Task: estimate the r²SCAN+rVV10 result for B2CGa3Ni9 (P-3m1, #164).
Answer: density of states within about 0.4 eV of the Fermi level 0.525 states/eV per atom

Task: estimate the DFT (PBEsol) result for Al10Co2NiTi (I4/mmm, #139).
Answer: density of states within about 0.4 eV of the Fermi level 0.427 states/eV per atom

Task: estimate the r2SCAN meta-GGA result for the neutral point defect V_{Ti} in C3Mo2Ti2 (R-3m, #166) (28 atoms per supercell).
Answer: density of states within about 0.4 eV of the Fermi level 0.318 states/eV per atom

Task: estimate the r2SCAN meta-GGA result for the point defect Si_{Al} (8-fold site) in Al3HfNi4 (R-3m, #166) (1 out of 12).
Answer: density of states within about 0.4 eV of the Fermi level 0.521 states/eV per atom

Q: What does r2SCAN meta-GGA give for Co3Ni6PdPt2 (Pmm2, #25)?
A: The density of states within about 0.4 eV of the Fermi level is 0.968 states/eV per atom, the spin polarisation near the Fermi level is -70.69 % and the largest spin moment on one atom is 2.098 μB.

Q: What does r²SCAN+rVV10 give for S3TaTeW (P1, #1)?
A: The density of states within about 0.4 eV of the Fermi level is 0.419 states/eV per atom.

Task: estimate the MS-PBEl result for the neutral point defect V_{Ni} (site 1 of 3) in Al6CoCu2Ni3 (Amm2, #38) (24 atoms per supercell).
Answer: density of states within about 0.4 eV of the Fermi level 0.381 states/eV per atom

Q: What does HSE06 hybrid DFT give for a two-dimensional (2D) nanosheet of PdPtSTe3?
A: The density of states within about 0.4 eV of the Fermi level is 0.387 states/eV per atom.

Task: estimate the DFT (PBEsol) result for Au substituting for Pd (next to 2 In and 10 Pd) in Pd5In (R32) (1 in 20) (remark: doubtful).
Answer: density of states within about 0.4 eV of the Fermi level 0.876 states/eV per atom

Task: estimate the rVV10 result for the neutral point defect V_{S} (site 6 of 10) in Hf2Nb2S10Zr (P3m1, #156) (45 atoms per supercell).
Answer: density of states within about 0.4 eV of the Fermi level 0.465 states/eV per atom

Q: What does DFT (PBEsol) give for B2CS3Zr6 (P-1, #2)?
A: The density of states within about 0.4 eV of the Fermi level is 0.335 states/eV per atom.

Task: estimate the DFT (PBEsol) result for ordered Ba2In1.5Ga1.5Si (Imm2, #44).
Answer: density of states within about 0.4 eV of the Fermi level 0.579 states/eV per atom and highest zone-centre vibration of the computed cell 304.1 cm⁻¹

Task: estimate the r²SCAN+D3(BJ) result for S6SnTaV (P-31m, #162) (remark: not the ground state).
Answer: density of states within about 0.4 eV of the Fermi level 0.396 states/eV per atom, spin polarisation near the Fermi level 66.28 % and largest spin moment on one atom 1.302 μB

Q: What does vdW-DF3-opt1 give for GaGe3SbTe6 (R3m, #160)?
A: The density of states within about 0.4 eV of the Fermi level is 0.365 states/eV per atom.

Task: estimate the r2SCAN meta-GGA result for RuSi2TiV (Pmc2_1, #26).
Answer: density of states within about 0.4 eV of the Fermi level 0.748 states/eV per atom

Q: What does optB86b-vdW give for the point defect Bi_{Sb} (10-fold site) in Ni5Sb2 (P-1, #2) (1 out of 8)?
A: The density of states within about 0.4 eV of the Fermi level is 0.770 states/eV per atom.

Task: estimate the r2SCAN meta-GGA result for the neutral point defect V_{Zn} in Ba3Sn2Zn2 (C2/m, #12) (28 atoms per supercell).
Answer: density of states within about 0.4 eV of the Fermi level 0.558 states/eV per atom

Q: What does r2SCAN meta-GGA give for the point defect Pb_{Al} in AlLa5Pd2 (Fmmm, #69) (1 out of 4)?
A: The density of states within about 0.4 eV of the Fermi level is 1.081 states/eV per atom.

Q: What does HISS give for GaNi4SbZr2 (C2/m, #12)?
A: The density of states within about 0.4 eV of the Fermi level is 0.362 states/eV per atom.

Q: What does DFT (PBEsol) give for Co6Zn3Si2Ge (Cmmm) (+1% biaxial strain in the (001) plane)?
A: The density of states within about 0.4 eV of the Fermi level is 0.569 states/eV per atom, the energy relative to the unstrained cell is 0.635 meV/atom and the mean in-plane stress, positive in tension is 0.712 GPa.

Task: estimate the vdW-DF-C09 result for AlAs3Ni12 (P4/mmm, #123).
Answer: density of states within about 0.4 eV of the Fermi level 0.798 states/eV per atom

Q: What does r2SCAN meta-GGA give for the neutral point defect C_{i} in Cu6NiZn (P4/mmm, #123) (32 atoms per supercell)?
A: The density of states within about 0.4 eV of the Fermi level is 0.326 states/eV per atom.

Q: What does BEEF-vdW give for MoMnNi14 (P4/mmm)?
A: The density of states within about 0.4 eV of the Fermi level is 1.429 states/eV per atom, the spin polarisation near the Fermi level is -27.79 % and the largest spin moment on one atom is 3.284 μB.

Task: estimate the r2SCAN meta-GGA result for Cu3La2Ni4Pd3 (Cmmm, #65).
Answer: density of states within about 0.4 eV of the Fermi level 0.702 states/eV per atom and energy of mixing from LaPd3Ni2 and LaCu3Ni2 in the P6/mmm structure -26.42 meV/atom